Simulation summary

Within spin-polarised G0W0@HSE06, HgNi3O4 in P-3m1 (start: HSE06) is found to have a HSE06+G0W0 offset of the lowest empty d level above the conduction band minimum of 3.44 eV.